| Crystal | Symmetry | Theory | Result |
|---|---|---|---|
| NaZnP | P4/nmm | r²SCAN | electronic dielectric constant used for the polaron calculation 7.86; total (electronic + ionic) dielectric constant used for polaron modeling 15.7 |
| K3TaTe2Se2 | Fmm2 | perturbation theory for the dielectric response (r2SCAN) | electronic dielectric constant used for the polaron calculation 4.48 |
| Sc2Se2S | Immm | perturbation theory for the dielectric response (r2SCAN) | electronic dielectric constant used for the polaron calculation 8.52 |